1. MnTiSb2 in P-3m1, moments aligned in the same direction: MS-B86bl (remark: doubtful) average volume per atom 21.3 Å³/atom
2. Nb2Pd in P4/nmm: SevenNet-l3i5 (machine-learned potential) average volume per atom 17.4 Å³/atom
3. Ca2MnRuO6 in P2_1/c: hybrid DFT (HSE06) theoretical band gap E_g 0.00 eV
4. Sc3IrGa3Ge2 in P-62m: DFT (r2SCAN) number of electrons in occupied 3d states per Sc atom 1.9, DOS-weighted average of E − E_F over occupied Sc 3d states -2.55 eV, number of electrons in occupied 5d states per Ir atom 8.0, DOS-weighted average of E − E_F over occupied Ir 5d states -3.42 eV, number of electrons in occupied 4s states per Ga atom 1.1, DOS-weighted average of E − E_F over occupied Ga 4s states -7.67 eV